C14H8Cl5O3PS in P-1 was studied in r2SCAN+rVV10, where its C 2p PDOS per atom integrated over occupied states equals 2.7, its occupied C 2p band center relative to the valence band maximum equals -5.06 eV, its H 1s PDOS per atom integrated over occupied states equals 0.7, its occupied H 1s band center relative to the valence band maximum equals -5.82 eV, its P 3p PDOS per atom integrated over occupied states equals 1.4 and its occupied P 3p band center relative to the valence band maximum equals -6.46 eV.